Computed values

monoclinic Ti2VO5 (C2/c, #15) was studied in r2SCAN+U, where its net magnetic moment per magnetic atom with unconstrained spin directions equals 0.00 μ_B.